{"formula": "Nb2Mn3Pt4", "sg": "C2/m", "xc": "r²SCAN", "EFG tensor eigenvalue Vzz for Nb [×10²¹ V/m²]": 2.02, "EFG asymmetry (Nb)": 0.75, "Nb quadrupolar coupling constant CQ (absolute value) [MHz]": 15.6, "Nb NQR frequency ν_NQR (highest line) [MHz]": 2.48}
{"formula": "Rb2GaPuBr6", "sg": "P2_1/c, #14", "xc": "r2SCAN+U", "EFG tensor eigenvalue Vzz for Rb [×10²¹ V/m²]": -1.30, "EFG asymmetry (Rb)": 0.29, "Rb quadrupolar coupling constant CQ (absolute value) [MHz]": 4.20, "Rb NQR frequency ν_NQR (highest line) [MHz]": 2.13, "EFG tensor eigenvalue Vzz for Ga [×10²¹ V/m²]": 0.48, "EFG asymmetry (Ga)": 0.90}
{"formula": "CsBiSnS3", "sg": "P21/m", "xc": "r2SCAN+rVV10", "EFG tensor eigenvalue Vzz for Cs [×10²¹ V/m²]": -9.82, "EFG asymmetry (Cs)": 0.48, "Cs quadrupolar coupling constant CQ (absolute value) [MHz]": 0.814, "Cs NQR frequency ν_NQR (highest line) [MHz]": 0.170, "EFG tensor eigenvalue Vzz for Bi [×10²¹ V/m²]": 3.45, "EFG asymmetry (Bi)": 0.99}
{"formula": "RbNaZn3O4", "sg": "Cm, #8", "xc": "r²SCAN", "EFG tensor eigenvalue Vzz for Rb [×10²¹ V/m²]": -3.29, "EFG asymmetry (Rb)": 0.29, "Rb quadrupolar coupling constant CQ (absolute value) [MHz]": 10.6, "Rb NQR frequency ν_NQR (highest line) [MHz]": 5.38, "EFG tensor eigenvalue Vzz for Na [×10²¹ V/m²]": 2.18, "EFG asymmetry (Na)": 0.56}
{"formula": "Gd2SnI2", "sg": "P-3m1", "xc": "r2SCAN+rVV10", "EFG tensor eigenvalue Vzz for I [×10²¹ V/m²]": -2.17, "EFG asymmetry (I)": 0.00, "I quadrupolar coupling constant CQ (absolute value) [MHz]": 36.1, "I NQR frequency ν_NQR (highest line) [MHz]": 10.8}
{"formula": "TiNi2Ir", "sg": "P4/mmm", "xc": "r²SCAN", "EFG tensor eigenvalue Vzz for Ti [×10²¹ V/m²]": 1.92, "EFG asymmetry (Ti)": 0.00, "Ti quadrupolar coupling constant CQ (absolute value) [MHz]": 11.4, "Ti NQR frequency ν_NQR (highest line) [MHz]": 2.45, "EFG tensor eigenvalue Vzz for Ni [×10²¹ V/m²]": 2.00, "EFG asymmetry (Ni)": 0.92}
{"formula": "GeSiSe3", "sg": "P-31m, #162", "xc": "r2SCAN+rVV10", "EFG tensor eigenvalue Vzz for Ge [×10²¹ V/m²]": 0.85, "EFG asymmetry (Ge)": 0.00, "Ge quadrupolar coupling constant CQ (absolute value) [MHz]": 4.02, "Ge NQR frequency ν_NQR (highest line) [MHz]": 0.669, "EFG tensor eigenvalue Vzz for Si [×10²¹ V/m²]": -2.82, "EFG asymmetry (Si)": 0.00}
{"formula": "CsLiYBr5", "sg": "C2/c, #15", "xc": "r2SCAN+rVV10", "EFG tensor eigenvalue Vzz for Cs [×10²¹ V/m²]": 7.00, "EFG asymmetry (Cs)": 0.48, "Cs quadrupolar coupling constant CQ (absolute value) [MHz]": 0.581, "Cs NQR frequency ν_NQR (highest line) [MHz]": 0.121, "EFG tensor eigenvalue Vzz for Li [×10²¹ V/m²]": -0.034, "EFG asymmetry (Li)": 0.66}
{"formula": "KTcBr3", "sg": "C2/m, #12", "xc": "r2SCAN+rVV10", "EFG tensor eigenvalue Vzz for K [×10²¹ V/m²]": 0.43, "EFG asymmetry (K)": 0.71, "K quadrupolar coupling constant CQ (absolute value) [MHz]": 0.626, "K NQR frequency ν_NQR (highest line) [MHz]": 0.338, "EFG tensor eigenvalue Vzz for Tc [×10²¹ V/m²]": 35.9, "EFG asymmetry (Tc)": 0.02}
{"formula": "Hg2CdO2(SeO4)", "sg": "P-1, #2", "xc": "r²SCAN", "EFG tensor eigenvalue Vzz for Cd [×10²¹ V/m²]": -4.32, "EFG asymmetry (Cd)": 0.90, "EFG tensor eigenvalue Vzz for Se [×10²¹ V/m²]": -2.39, "EFG asymmetry (Se)": 0.39}
{"formula": "Ta2S3", "sg": "P6_322, #182", "xc": "r²SCAN", "EFG tensor eigenvalue Vzz for S [×10²¹ V/m²]": 2.01, "EFG asymmetry (S)": 0.38, "S quadrupolar coupling constant CQ (absolute value) [MHz]": 3.38, "S NQR frequency ν_NQR (highest line) [MHz]": 1.73}
{"formula": "BaMgZnSn2", "sg": "I-4m2, #119", "xc": "r²SCAN", "EFG tensor eigenvalue Vzz for Sn [×10²¹ V/m²]": -17.6, "EFG asymmetry (Sn)": 0.76}
{"formula": "CsRbAl2Br8", "sg": "R-3, #148", "xc": "r2SCAN+rVV10", "EFG tensor eigenvalue Vzz for Cs [×10²¹ V/m²]": -4.19, "EFG asymmetry (Cs)": 0.00, "Cs quadrupolar coupling constant CQ (absolute value) [MHz]": 0.348, "Cs NQR frequency ν_NQR (highest line) [MHz]": 0.074, "EFG tensor eigenvalue Vzz for Rb [×10²¹ V/m²]": 0.24, "EFG asymmetry (Rb)": 0.00}
{"formula": "Sm2Ta2O7Cl2", "sg": "C2/m, #12", "xc": "r²SCAN", "EFG tensor eigenvalue Vzz for Ta [×10²¹ V/m²]": 14.6, "EFG asymmetry (Ta)": 0.06, "Ta quadrupolar coupling constant CQ (absolute value) [MHz]": 1121, "Ta NQR frequency ν_NQR (highest line) [MHz]": 240, "EFG tensor eigenvalue Vzz for Cl [×10²¹ V/m²]": 3.55, "EFG asymmetry (Cl)": 0.94}
{"formula": "KEu2F8", "sg": "C2/m, #12", "xc": "r²SCAN", "EFG tensor eigenvalue Vzz for K [×10²¹ V/m²]": -0.47, "EFG asymmetry (K)": 0.55, "K quadrupolar coupling constant CQ (absolute value) [MHz]": 0.682, "K NQR frequency ν_NQR (highest line) [MHz]": 0.358}
{"formula": "TaNb14Rh", "sg": "Cmmm, #65", "xc": "r²SCAN", "EFG tensor eigenvalue Vzz for Ta [×10²¹ V/m²]": 19.2, "EFG asymmetry (Ta)": 0.43, "Ta quadrupolar coupling constant CQ (absolute value) [MHz]": 1472, "Ta NQR frequency ν_NQR (highest line) [MHz]": 309, "EFG tensor eigenvalue Vzz for Rh [×10²¹ V/m²]": 2.28, "EFG asymmetry (Rh)": 0.05}